DFT results

Calculations on FeTi3V2(PO4)6 (R3) with r2SCAN+U yield a formation energy per atom of -2.66 eV atom⁻¹.
With DFT (LDA), we obtain for MgHg3Te4 (#215) a formation energy per atom of -0.30 eV atom⁻¹.
With vdW-DF3-opt2, we obtain for Pt2SSe2Te (#156) a formation energy per atom of -0.37 eV atom⁻¹.
Calculations on Pb2As2Te5 (#164) with r2SCAN+rVV10 yield a formation energy per atom of -0.17 eV atom⁻¹.